DFT results

CuV$_{4}$O$_{11}$ [Cm, monoclinic] was studied in PBE+U, where its net moment m per formula unit equals 1.01 Bohr magnetons.